Computed values

| compound | symmetry | functional | result |
|---|---|---|---|
| Mg12Be12Al3Si22P47 | P1 | LAK | volume of the unit cell 1843 Å³; number of atoms in the cell 96 |
| Cd2AlBiO6 | R3 | PBE0+SOC | volume of the conventional unit cell (hexagonal axes, Z = 3) 348.4 Å³ |
| CaI2 | Pnnm | PET-MAD-S 1.6 (machine-learned potential) | cell volume V (6 atoms) 248.8 Å³; volume per atom 41.47 Å³ |
| MnP-type MoAs | Pnma | DFT-r2SCAN | unit-cell volume (8 atoms) 130.2 Å³ |